Calculated properties

When CrPd4PtP (P4/mmm, tetragonal) is calculated with r2SCAN, the real part of the dielectric function at 633 nm is -0.69 and the imaginary part of the dielectric function at 633 nm is 29.
We ran r2SCAN on TaZn2Ga4 (I4/mmm, tetragonal) and found that its interband ε_2 at 0.5 eV is 35, its interband ε_2 at 0.75 eV is 35, its interband ε_2 at 1 eV is 43, its interband ε_2 at 1.25 eV is 21, its interband ε_2 at 1.5 eV is 13 and its interband ε_2 at 2 eV is 10.
When LaAgSn (Pnma, orthorhombic) is calculated with r2SCAN, the minimum Ag–Sn interatomic distance is 2.81 Å and the minimum La–Ag interatomic distance is 3.31 Å.
When Be on Ga's site next to Li on Ga's site in beta-Ga2O3 (C2/m) is calculated with HSE06, the net magnetic moment of the defect with charge 0 is 1 μB, the net magnetic moment of the defect with charge -1 is 0 μB, the net magnetic moment of the defect with charge -2 is 1 μB and the net magnetic moment of the defect with charge -3 is 0 μB.
We ran r2SCAN+rVV10, against HSE06's band edges on the H interstitial in CuGaGeSiP4 (I-4, tetragonal) and found that its E_C − E_D is 0.61 eV, its energy of the defect's acceptor level (E_VBM = 0) is 0.89 eV, its energy separation between the deepest defect level and the nearest band edge is 0.61 eV and its defect formation energy of interstitial hydrogen in the +1 charge state for E_F at the top of the valence band is 1.13 eV.
We ran r2SCAN+U+rVV10 shifted to the HSE06 gap on KNiCoCl6 (P312, trigonal) and found that its real part of the refractive index at 589 nm with the electric field perpendicular to c is 1.98 and its c-axis refractive index at 589 nm is 1.89.
We ran HSE06 on Li4CuNI2 (Immm, orthorhombic) and found that its calculated min. direct gap is 2.498 eV.
We ran HSE06 on Cd5PbS5Te (P3m1, trigonal) and found that its calculated energy gap is 0.9 eV.
We ran Boltzmann equation in r2SCAN+U on CdMnIn4O8 (F-43m, cubic) (temperature: 300, grain: 50) and found that its average frequency-normalised phonon broadening at 300 K from r2SCAN+U Boltzmann transport calculations is 1.46 % and its relative contribution of phonon coherences to the lattice thermal conductivity at 300 K (BTE, r2SCAN+U) is 2.78 %.
When MgHfZn11 (C2/m, monoclinic) is calculated with r2SCAN, the absorption cross section per unit volume of a small sphere in water from 400 to 700 nm is 7.9 μm²/μm³ and the absorption cross section per unit volume of a small sphere in water from 700 to 1350 nm is 3.8 μm²/μm³.
We ran r2SCAN on ScO (Pmmn, orthorhombic) and found that its G-modulus is 59.1 GPa, its E-modulus is 155 GPa, its Poisson's ratio is 0.31, its calculated density is 3.52 g/cm^3, its bulk modulus B is 135 GPa and its universal anisotropy index A^U is 0.37.
We ran r2SCAN with spin–orbit coupling on holes in C10H18O4Pb (P-1, triclinic) and found that its (PF/τ)_max (300 K) is 7.7 ×10¹⁰ W/(m K² s), its (PF/τ)_max (600 K) is 10 ×10¹⁰ W/(m K² s) and its (PF/τ)_max (900 K) is 9.7 ×10¹⁰ W/(m K² s).